Simulation summary

1. Co2HoIn (space group No. 51): r2SCAN meta-GGA largest spin moment within a sphere without 4f moments 1.89 μB, best other order less best altermagnet -232 meV per magnetic atom
2. Er-211 (Er211): r²SCAN+U largest spin moment within a sphere without 4f moments 0.65 μB, best other order less best altermagnet -2.9 meV per magnetic atom
3. HoCo3Cu2 (space group P6/mmm): r2SCAN meta-GGA largest spin moment within a sphere without 4f moments 1.73 μB